Computed values

Task: estimate the PBEsol with the coupling to phonons result for Be₂Ni₃Si₄ [Imm2].
Answer: Sommerfeld coefficient 11.90 mJ/(mol K²)